{"compound": "intermetallic NbAu", "space_group": "P4/mmm, no. 123", "method": "HISS", "unit-cell volume [Å³]": 34.43, "number of atoms in the cell": 2}
{"compound": "magnesium zinc oxide MgZnO2", "space_group": "P-4m2, no. 115", "method": "rigid-ion Morse (force field)", "unit-cell volume (8 atoms) [Å³]": 95.08, "volume per atom [Å³]": 11.88}
{"compound": "aluminum oxide AlO", "space_group": "Immm, no. 71", "method": "PBEsol", "unit cell volume (Z = 4) [Å³]": 100.3, "volume per atom [Å³]": 12.54}
{"compound": "ZnSiO3", "space_group": "Imm2, no. 44", "method": "PBEsol", "cell volume [Å³]": 175.4, "number of formula units Z": 4}